Computed values

r2SCAN+rVV10 gives the manganese hafnium selenide Mn2HfSe6 (space group P-3m1) (remark: the magnetic order is undecided) a net moment m per formula unit of 6.01 μB.
DFT-r2SCAN gives rocksalt indium monotelluride a net magnetic moment of 0.00 μB/formula unit.
DFT-r2SCAN gives GaSbO2 (space group P63/mmc) a net magnetic moment of 0.00 μB per formula unit.
DFT (LDA) gives HfZrVTe6 (space group P3m1) (remark: another spin order may be lower) a total spin moment of 1.14 μB per formula unit.
OFR2 gives MnAu2 (space group I4/mmm) a total spin moment of 4.03 μB/formula unit.
r2SCAN+rVV10 predicts that InAsSe (space group Pm) has a magnetic moment of 0.00 μB per formula unit.
DFT-r2SCAN predicts that the Y-Co compound Y2Co7 (space group R-3m) has a net magnetic moment of 10.22 μB per formula unit.
DFT-r2SCAN gives Zr3ZnC (space group Pm-3m) a total spin moment of 0.00 μB/formula unit.
DFT-r2SCAN predicts that Co2NiCu (space group Cm) (remark: another spin order may be lower) has a magnetic moment of 4.33 μB/formula unit.
DFT-HSE06 predicts that tetracalcium trialuminate (space group I-43m) has a magnetic moment of 0.00 μB/formula unit.
DFT-r2SCAN gives the cobalt iridium boride Co36IrB35 (space group P1) (remark: the magnetic order is undecided) a total spin moment per formula unit of 1.24 μB.
r2SCAN+U predicts that the indium chromium oxide In2CrO3 (space group P63/mcm) has a magnetic moment per formula unit of 2.09 μB.
DFT (LDA) predicts that triiron aluminide (space group Fm-3m) has a magnetic moment per formula unit of 5.69 μB.
TM predicts that Mn2Ga2Ge (space group P-3m1) (remark: doubtful: the cell isn't fully relaxed; another spin order may be lower) has a total magnetic moment of 4.07 μB per formula unit.
DFT-HSE06 gives Mn2SnNi9 (space group P-3m1) (remark: another spin order may be lower) a net moment of 13.48 μB/formula unit.
r2SCAN+rVV10 gives CsAsTe (space group I-4) a magnetic moment of 0.00 μB/formula unit.